{"compound": "ClBr", "space_group": "P21/c", "method": "r2SCAN+D3(BJ)", "lowest zone-center optical phonon frequency (negative if imaginary) [cm-1]": 27.68}
{"compound": "Ac2PmCs3Se6", "space_group": "C2/m", "method": "r2SCAN+rVV10", "energy offset between the first and second valence bands [eV]": 0.00}